Simulation summary

At the r2SCAN level, Ru2Rh2Pt (space group P-3m1) shows a bulk modulus of 296 GPa. At the r2SCAN level, KSr2Ca2Pt4Zn2P6 (space group P-3m1) shows a bulk modulus of 80 GPa.